First-principles data

compound  space group  system  theory  remark  result
chalcopyrite MgSnAs2  #122  Fe dopant on a Sn site (Fe_Sn)  r2SCAN+rVV10 with HSE06 band edges  -  E(-/0) - E_VBM 0.25 eV; E_CBM - E(-/0) 1.05 eV
marrite (AgPbAsS3)  -  S vacancy (V_S), site 4e at 0.28 0.05 0.16  r2SCAN with HSE06 band edges  further charges may be stable  E(0/2+) - E_VBM 0.81 eV; E_CBM - E(0/2+) 1.28 eV
a-LaO (atomic ratio La:O = 40:60)  -  N dopant on an O site (N_O), mean over sites  hybrid DFT (HSE06)  this method failed its lab check; a learned potential made the glass  E(0/+) - E_VBM 2.62 eV; E_CBM - E(0/+) 2.14 eV; E(-/0) - E_VBM 2.01 eV; E_CBM - E(-/0) 2.74 eV; E(-/+) - E_VBM 2.32 eV; E_CBM - E(-/+) 2.44 eV
Ag2 In2 S5 Zn1  #8  S vacancy (V_S), site 2a at 0.71 0 0.47  r2SCAN with HSE06 band edges  -  E(0/2+) - E_VBM 0.06 eV; E_CBM - E(0/2+) 1.18 eV; E(-/0) - E_VBM 1.14 eV; E_CBM - E(-/0) 0.10 eV
monoclinic HfO2  P21/c  Mg on Hf's site next to Ta on Hf's site  PBE0  the host may rearrange around Mg_Hf–Ta_Hf(+1)  E(-/+) - E_VBM 1.50 eV
Al2 O4 Sr1  #4  interstitial Al (Al_i)  r2SCAN with HSE06 band edges  further charges may be stable  E(+/3+) - E_VBM 3.96 eV; E_CBM - E(+/3+) 1.99 eV
pre-perovskite PbTiO3  -  interstitial H atom (H_i)  DD-RSH-CAM  -  E(0/+) - E_VBM 3.23 eV; E_CBM - E(0/+) 1.11 eV; E(-/0) - E_VBM 4.04 eV; E_CBM - E(-/0) 0.30 eV
Hf1 O4 Zr1  #7  Mg–Sc defect pair (Mg_Hf–Sc_Hf), an ordered alloy  hybrid DFT (HSE06)  the host may rearrange around Mg_Hf–Sc_Hf(+1); the host may rearrange around Mg_Hf–Sc_Hf(0)  E(0/+) - E_VBM 0.76 eV; E_CBM - E(0/+) 4.82 eV
Al2 O9 Y4  #14  interstitial Y (Y_i)  hybrid DFT (HSE06)  further charges may be stable  E(-/0) - E_VBM 5.36 eV; E_CBM - E(-/0) 0.67 eV; E(3-/-) - E_VBM 5.69 eV; E_CBM - E(3-/-) 0.35 eV
Br1 Cl3 Mg2  #166  interstitial H atom (H_i)  DD-RSH-CAM  -  E(0/+) - E_VBM 4.91 eV; E_CBM - E(0/+) 3.51 eV; E(-/0) - E_VBM 5.12 eV; E_CBM - E(-/0) 3.30 eV
BaGeO3  P212121  As on Ge's site  hybrid DFT (HSE06)  -  E(-/+) - E_VBM 3.89 eV; E_CBM - E(-/+) 1.60 eV
F1 Hf1 K1 S2  #11  Al dopant on a Hf site (Al_Hf)  DD-RSH-CAM  -  E(+/3+) - E_VBM 1.29 eV; E_CBM - E(+/3+) 2.41 eV; E(-/+) - E_VBM 1.57 eV; E_CBM - E(-/+) 2.13 eV
C1 N2 O2 Sm2  #164  N vacancy (V_N)  DD-RSH-CAM  further charges may be stable; 4f levels left out  E(3-/2-) - E_VBM 5.67 eV; E_CBM - E(3-/2-) 0.43 eV
black P  -  C at a substitutional site (C_P)  r2SCAN+rVV10 with HSE06 band edges  -  E(-/0) - E_VBM 0.02 eV; E_CBM - E(-/0) 0.38 eV
c-In2O3  -  Li dopant on an In site (Li_In), site 24d at 0.28 0 0.25  DD-RSH-CAM  -  E(2-/0) - E_VBM 2.57 eV; E_CBM - E(2-/0) 1.13 eV
Ca2SiSe4  Pnma  Li on Ca's site, site 4c at 0.23 0.25 0.48  r2SCAN+rVV10 with HSE06 band edges  further charges may be stable  E(-/0) - E_VBM 0.82 eV; E_CBM - E(-/0) 2.64 eV
K1 Na2 O9 P3  #2  N dopant on an O site (N_O), site 2i at 0.15 0.87 0.35  r2SCAN with HSE06 band edges  -  E(-/0) - E_VBM 2.58 eV; E_CBM - E(-/0) 4.58 eV
N2 O3 Ti3  #63  O vacancy (V_O), site 8f at 0 0.04 0.12  DD-RSH-CAM  further charges may be stable  E(+/2+) - E_VBM 2.89 eV; E_CBM - E(+/2+) 0.35 eV
C  #227  Ge–P defect pair (Ge_C–P_C)  DFT (r2SCAN)  at or just beyond a band edge in HSE06  E(-/0) - E_VBM 4.77 eV
Cu2 Mg1 Sn1 Te4  #82  Li dopant on a Mg site (Li_Mg)  hybrid DFT (HSE06)  -  E(-/0) - E_VBM 0.05 eV; E_CBM - E(-/0) 0.66 eV
Sr2GeO4  Pna21  interstitial O  hybrid DFT (HSE06)  -  E(+/2+) - E_VBM 0.74 eV; E_CBM - E(+/2+) 4.74 eV; E(0/+) - E_VBM 0.78 eV; E_CBM - E(0/+) 4.69 eV; E(2-/0) - E_VBM 2.55 eV; E_CBM - E(2-/0) 2.92 eV
Mg2GaPN4  Pmn21  N vacancy, site 4b at 0.22 0.81 0.09  DD-RSH-CAM  further charges may be stable  E(2+/3+) - E_VBM 1.17 eV; E_CBM - E(2+/3+) 3.74 eV; E(+/2+) - E_VBM 1.26 eV; E_CBM - E(+/2+) 3.65 eV; E(0/+) - E_VBM 3.00 eV; E_CBM - E(0/+) 1.91 eV
CdZnS2  P-4m2  Li on Cd's site  r2SCAN with HSE06 band edges  -  E(-/0) - E_VBM 0.31 eV; E_CBM - E(-/0) 2.23 eV